First-principles data

With r2SCAN, we obtain for CuInMo2O8 (space group C2/c) an energy above hull of 0.0 meV/atom, a cohesive energy of 5.22 eV/atom and a density of 6.04 g/cm³.

Calculations on MgNiPuO₆ (space group C2/c, #15) with r2SCAN+U yield an energy above hull of 90 meV/atom, a density of 6.91 g/cm³ and a formation energy with spin-orbit coupling of -2.175 eV/atom.

Calculations on K4Sr2SnP4 (space group Cc) with r2SCAN+rVV10 yield an energy above hull of 0.0 meV/atom, a cohesive energy of 3.08 eV/atom, a density of 2.86 g/cm³ and a formation energy with spin-orbit coupling of -0.781 eV/atom.

Calculations on ZnAu2I4 (space group I-42m) with r2SCAN+rVV10 yield an energy above hull of 111 meV/atom, a cohesive energy of 2.36 eV/atom, a density of 6.77 g/cm³ and a formation energy with spin-orbit coupling of -0.166 eV/atom.

Calculations on CuH₁₀C₁₀P₂O₂I (space group C2, #5) with r2SCAN+rVV10 yield an energy above hull of 258 meV/atom, a cohesive energy of 4.71 eV/atom, a density of 2.19 g/cm³ and a formation energy with spin-orbit coupling of -0.137 eV/atom.

Calculations on NaRuP₂O₇ (space group C2, #5) with r2SCAN yield an energy above hull of 35 meV/atom, a cohesive energy of 5.12 eV/atom and a density of 4.02 g/cm³.

With r2SCAN+rVV10, we obtain for C₂₆H₁₆N₆ (space group P-1, #2) an energy above hull of 300 meV/atom, a cohesive energy of 5.42 eV/atom and a density of 1.36 g/cm³.

Calculations on Ba₂AgCuSe₂F₂ (space group P-4m2, #115) with r2SCAN yield an energy above hull of 27 meV/atom, a cohesive energy of 4.45 eV/atom and a density of 6.19 g/cm³.

Calculations on RbReO3S (space group P21/c) with r2SCAN yield an energy above hull of 72 meV/atom, a cohesive energy of 4.98 eV/atom, a density of 4.46 g/cm³ and a formation energy with spin-orbit coupling of -1.679 eV/atom.

Calculations on Ba3O2S (space group P-3m1) with r2SCAN yield an energy above hull of 76 meV/atom, a cohesive energy of 5.03 eV/atom and a density of 5.33 g/cm³.

Calculations on CuSe₄S₂Br₂ (space group P-1, #2) with r2SCAN+rVV10 yield an energy above hull of 33 meV/atom, a cohesive energy of 2.78 eV/atom and a density of 4.43 g/cm³.

With r2SCAN+U+rVV10, we obtain for Ag2CoBr4 (space group I-42m) an energy above hull of 63 meV/atom and a density of 5.24 g/cm³.